First-principles data

crystal; space group; functional; energy of formation [eV per atom]
Cs₂KMoBr₆; Fm-3m; GGA-PBEsol; -1.42
Ta₄W₃; P6/mmm; r²SCAN; -0.01
Ni₂BiTe; Pbcm; r²SCAN; -0.08
YAlB₄; P6/mmm; r²SCAN; -0.32